First-principles data

r2SCAN meta-GGA run on CaLaMgAl (F-43m) finished: unscreened plasma energy of free electrons = 2.76 eV, lowest plasmon = 11.11 eV, plasmonic quality −ε1/ε2 at 633 nm = 0.06, sunlight absorbed by an opaque piece = 41 %, daylight through a 10 nm film = 19 %, mean interband ε2 from 800 to 2500 nm = 30
r2SCAN meta-GGA run on Zr3PdPt2ZnAl2 (Amm2) finished: unscreened plasma energy of free electrons = 3.39 eV, least unscreened plasma energy over polarisations = 1.34 eV, lowest plasmon = 15.86 eV, sunlight absorbed by an opaque piece = 44 %, daylight through a 10 nm film = 17 %, width of hyperbolic range = 0.30 eV